With r2SCAN+rVV10, we obtain for Ir(111) on top of BaO-ended cubic perovskite-structured BaZrO$_3$(001) (remark: this method failed a lab check: a work of adhesion's change between two substrates) a work of interfacial separation per unit area of 0.86 J m⁻², a work of adhesion (capped at twice the metal surface energy) of 0.86 J m⁻² and an angle of contact of 135 °. With r2SCAN+rVV10, we obtain for a MgAg(100) [Pm-3m]/TiAl$_3$(112) [I4/mmm] stack an interface separation energy of 2.33 J m⁻², a shortest interatomic distance across the interface of 2.58 angstrom and a contact potential difference of -0.0237 eV. Calculations on a TaC(100) [Fm-3m]/Ca$_2$ZnN$_2$(001) [I4/mmm] stack with r2SCAN+rVV10 (remark: this method failed a lab check: work of separation) yield an interface separation energy of 0.996 J m⁻². Calculations on a TaNi$_3$(100) [Pmmn]/Cu(111) [Fm-3m] stack with r2SCAN+rVV10 yield an interface separation energy of 4.35 J m⁻², a shortest interatomic distance across the interface of 2.50 angstrom and a contact potential difference of 0.0185 eV. With r2SCAN+rVV10, we obtain for a Dy(10-10) [P6$_3$/mmc]/AlGaAs$_2$(100) [P-4m2] [zincblende (110)] stack (remark: this method failed a lab check: work of separation) an interface separation energy of 2.26 J m⁻². With r2SCAN+rVV10, we obtain for a NbN(100) [Fm-3m]/C(100) [Fd-3m] stack (remark: this method failed a lab check: work of separation) an interface separation energy of 2.95 J m⁻². Calculations on P4/nmm LaCuOSe(100) on F-43m YNiSb(110) with r2SCAN+rVV10 yield an interface separation energy of 1.29 J m⁻², a shortest interatomic distance across the interface of 2.12 angstrom and an interface dipole barrier of -0.923 eV. Calculations on a NbAs(101) [I4$_1$md]/NdPO$_4$(010) [P2$_1$/c] stack with r2SCAN+rVV10 (remark: this method failed a lab check: work of separation) yield an interface separation energy of 0.84 J m⁻².